Simulation summary

- tetragonal ScMgNiRh (#99): r2SCAN interband ε2 (0.5 eV) 144, interband ε2 (0.75 eV) 73, interband ε2 (1 eV) 43, interband ε2 (1.25 eV) 33, interband ε2 (1.5 eV) 22, interband ε2 (2 eV) 11
- monoclinic W2MoAl4Ge2 (#5): r2SCAN interband ε2 (0.5 eV) 21, interband ε2 (0.75 eV) 18, interband ε2 (1 eV) 22, interband ε2 (1.25 eV) 20, interband ε2 (1.5 eV) 16, interband ε2 (2 eV) 16